Calculated properties

When trigonal AlP3O9 (space group P-3c1) is calculated with r2SCAN, the effective mass of electrons is 0.54 m_e.